DFT results

Crystal; Space group; Functional; Remark; Result
KPtAs; No. 176; DFT (r2SCAN); -; magnetic moment 0.00 μB per formula unit
L10 NiPt; No. 123; LDA (VWN); -; total spin moment per formula unit 0.89 μB
GdAl23ZrSi5O48; No. 6; DFT (r2SCAN); the magnetic order is undecided; net moment m per formula unit 7.00 Bohr magnetons
MgFeAlO4; No. 74; r2SCAN+U; -; magnetic moment 0.00 μB/formula unit
AgCr3V2S8; Cm; DFT (r2SCAN); the magnetic order is undecided; total magnetic moment 7.0 μB/formula unit
Fe3CoPdNi; Pm; DFT-PBEsol; another spin order may be lower; net moment 10.31 μB/formula unit
NaMn4O8; No. 1; r2SCAN+U; the magnetic order is undecided; total magnetic moment per formula unit 0.00 μB
hexagonal CsMgCl3; P63/mmc; DFT-PBE; -; total spin moment 0.00 μB per formula unit